DFT results

Formula & Symmetry & System & Theory & Median phonon mean free path for heat conduction [nm] & Median phonon group velocity (heat-carrying modes) [km s⁻¹] & Median lifetime of heat-carrying phonons [ps] \\
\hline
Ba3AlP3 & Cmce & at 600 K & r²SCAN+rVV10 & 19 & 1.9 & 7.7 \\
orthorhombic CaY$_{2}$O$_{4}$ & Pnma, orthorhombic & at 300 K & DFT (r2SCAN) & 7.2 & 3.0 & 2.1 \\
orthorhombic Sr$_{2}$MgSbAs & Cmc2$_{1}$, orthorhombic & at 600 K & r²SCAN+rVV10 & 14 & 1.9 & 6.3 \\
monoclinic Fe$_{2}$Ge$_{3}$O$_{8}$ & C2/m, monoclinic & at 300 K & r²SCAN+U & 84 & 3.9 & 17 \\
tetragonal AgGaSiSe$_{4}$ & I$\bar{4}$, tetragonal & at 300 K & r²SCAN+rVV10 & 62 & 1.8 & 27 \\
orthorhombic BaNiC$_{2}$ & Amm2, orthorhombic & at 300 K & DFT (r2SCAN) & 54 & 2.7 & 19 \\
triclinic BaMn$_{2}$(P$_{2}$O$_{7}$)$_{2}$ & P$\bar{1}$, triclinic & at 300 K & r²SCAN+U & 12 & 2.6 & 5.2 \\
tetragonal BeCdSn$_{2}$As$_{4}$ & I$\bar{4}$, tetragonal & at 300 K & r²SCAN+rVV10 & 190 & 2.0 & 79 \\
hexagonal lanthanum fluoride sulfide & P6$_{3}$/mmc, hexagonal & at 300 K & DFT (r2SCAN) & 11 & 2.6 & 4.4 \\
GeIrSe & P21 & at 600 K & DFT (r2SCAN) & 47 & 2.7 & 16 \\
monoclinic Bi$_{7}$O$_{5}$F$_{11}$ & C2, monoclinic & at 300 K & DFT (r2SCAN) & 16 & 1.7 & 8.6 \\
tetragonal ScGeNbO$_{6}$ & P4$_{2}$nm, tetragonal & at 300 K & DFT (r2SCAN) & 24 & 4.0 & 5.2 \\